crystal, space group, method, result
Ag1 Cl2 Li1, R-3m, DFT-r2SCAN, "cell volume (hexagonal axes, Z = 3) 230.6 Å³"
Nb1 Si2 Ta2 Zr1, P4mm, DFT-PBEsol, cell volume (Z = 1) 102.3 Å³
BaCa5O6, C2/m, rigid-ion Morse (force field), cell volume (24 atoms) 352.7 Å³
Co3 Ge2 Nb1 Si1 Ta2, Amm2, DFT-PBEsol, cell volume (Z = 2) 243.1 Å³; volume per atom 13.50 Å³
Sr4Ir3PtSi4, I-42m, PET-MAD-S 1.6 (machine-learned potential), cell volume (Z = 2) 614.0 Å³
Sc3Zr2N3O4, Immm, DFT-PBEsol, cell volume 312.2 Å³; number of atoms in the cell 24; volume per atom 13.01 Å³
Ga3 N4 Y1, P-43m, PET-MAD-S 1.6 (machine-learned potential), cell volume 103.3 Å³; number of atoms in the cell 8
Cr6 Ga1 Ge1, Pm-3, DFT-r2SCAN, cell volume 104.8 Å³; number of formula units Z 1
Al1 Ta1, P-6m2, DFT-PBE, cell volume 34.58 Å³; number of atoms in the cell 2; volume per atom 17.29 Å³
Br3 Pb1 Tl1, R-3, r2SCAN+rVV10, "cell volume (hexagonal axes, 30 atoms) 1130 Å³"
SrAg2Si2, I4/mmm, PET-OMat-S (machine-learned potential), cell volume (10 atoms) 205.0 Å³; volume per atom 20.50 Å³
Ge1 Se1 Te1, P21/c, r2SCAN+rVV10, cell volume 1626 Å³; number of atoms in the cell 48
Ir3 Pd2 Ta1, P-3m1, DFT-r2SCAN, cell volume 534.2 Å³; number of formula units Z 6; volume per atom 14.84 Å³
Ga5 V6, P63/mmc, DFT-r2SCAN, cell volume 315.3 Å³; number of atoms in the cell 22
Hg4 Se4 Te1 Zn1, Imm2, Stillinger-Weber (force field), cell volume 562.1 Å³; number of formula units Z 2; volume per atom 28.10 Å³
Pd2AsSe, P21/c, MACE-MPA-0 (machine-learned potential), cell volume 294.2 Å³; number of atoms in the cell 16; volume per atom 18.39 Å³
C1 Mg1 Zn1, P42/mmc, DFT-r2SCAN, cell volume (6 atoms) 73.44 Å³
Br1 Cl2 Cu3, I4/mmm, GFN1-xTB (tight binding), cell volume 213.5 Å³; number of formula units Z 2; volume per atom 17.79 Å³
TiPtAl, P63/mmc, DFT-r2SCAN, cell volume (Z = 2) 91.92 Å³
Cu1 O3 Pd2, Cccm, r2SCAN+rVV10, cell volume 281.8 Å³; number of atoms in the cell 24; volume per atom 11.74 Å³
Fr2 S2 Te1, Cmc21, DFT-PBEsol, cell volume 714.1 Å³; number of formula units Z 4
C5 N15 Si4 Zr16, P3m1, DFT-r2SCAN, cell volume (Z = 1) 473.6 Å³
Al3 Sc3 Zn1, Imm2, DFT-r2SCAN, cell volume 266.8 Å³; number of atoms in the cell 14
Cu1 Hf1 Ti1, I4mm, DFT-PBEsol, cell volume 98.63 Å³; number of atoms in the cell 6
NaCl-type GaN, -, r2SCAN+D3(BJ), cell volume 74.54 Å³; number of formula units Z 4
As2 Be4 S1, P42/nmc, r2SCAN+rVV10, cell volume 204.4 Å³; number of formula units Z 2
As1 Cs2 Cu1, Cmcm, MS-PBEl, cell volume (Z = 4) 594.5 Å³
Co1 Hf1 Si1, Pnma, DFT-r2SCAN, cell volume (Z = 4) 170.0 Å³
O2 Zr1, P3121, rigid-ion Morse (force field), cell volume (Z = 3) 250.3 Å³
Co4 Sn2 Ti1 V1, P4/mmm, DFT-PBEsol, cell volume 106.3 Å³; number of formula units Z 1; volume per atom 13.29 Å³
Cl2 Pt1 S2, C2/m, HSE06+D3(BJ), cell volume 200.3 Å³; number of atoms in the cell 10
Ru2 Si2 Yb1, I4/mmm, PET-OMat-S (machine-learned potential), cell volume (Z = 2) 163.5 Å³